DFT results

Calculations on monoclinic FeSb2F8 (space group C2/m) with DFT-r2SCAN yield a volume of the unit cell of 327.5 Å³ and a number of atoms in the cell of 22. With r2SCAN+rVV10, we obtain for trigonal aluminum monotelluride (space group P-3m1) a volume of the unit cell of 125.7 Å³ and a number of atoms in the cell of 4. With r2SCAN+rVV10, we obtain for BaTiSe3 (space group Pnma) a volume of the unit cell (20 atoms) of 510.6 Å³ and a volume per atom of 25.53 Å³. With r2SCAN+rVV10, we obtain for hexagonal CsNdSe2 (space group P6_3/mmc) a volume of the unit cell of 272.7 Å³ and a number of atoms in the cell of 8. With r2SCAN+D3(BJ), we obtain for trigonal WNb2S2Te4 (space group P3m1) a volume of the unit cell (Z = 1) of 217.3 Å³ and a volume per atom of 24.15 Å³. With DFT-r2SCAN, we obtain for rhombohedral KNa2YCl6 (space group R3) a volume of the unit cell (hexagonal axes) of 845.3 Å³ and a number of formula units Z of 3. Calculations on tetragonal Bi2OSe2 (space group P4/nmm) with vdW-DF-cx yield a volume of the unit cell (10 atoms) of 238.0 Å³. With PET-OMat-S (machine-learned potential), we obtain for Ru3Mo2NiCu2 (space group C222) a volume of the unit cell of 215.0 Å³ and a number of atoms in the cell of 16. With BEEF-vdW, we obtain for cubic VWFe4 (space group F-43m) (remark: doubtful) a volume of the unit cell of 292.3 Å³, a number of formula units Z of 4 and a volume per atom of 12.18 Å³. With r2SCAN+U, we obtain for triclinic Sr2CoGaO5 (space group P1) a volume of the unit cell of 238.5 Å³ and a number of formula units Z of 2. Calculations on rock-salt ScN (space group Fm-3m) with DFT (LDA) yield a volume of the unit cell (Z = 4) of 86.99 Å³ and a volume per atom of 10.87 Å³. Calculations on PaCuGeO (space group P4/nmm) with DFT-r2SCAN yield a volume of the unit cell of 122.7 Å³, a number of atoms in the cell of 8 and a volume per atom of 15.34 Å³. Calculations on monoclinic Ba2SnO3 (space group P2_1/c) with r2SCAN+rVV10 yield a volume of the unit cell of 487.7 Å³ and a number of atoms in the cell of 24. Calculations on orthorhombic La2RhGe (space group Amm2) with rMS-RPBEl yield a volume of the unit cell (Z = 2) of 202.3 Å³. Calculations on Ba2SrY3Ag3Al3 (space group Imm2) with DFT-HSE06 yield a volume of the unit cell of 684.7 Å³, a number of atoms in the cell of 24 and a volume per atom of 28.53 Å³. With DFT-r2SCAN, we obtain for hexagonal Ti2Pb2C (space group P6_3/mmc) a volume of the unit cell (Z = 2) of 189.0 Å³ and a volume per atom of 18.90 Å³.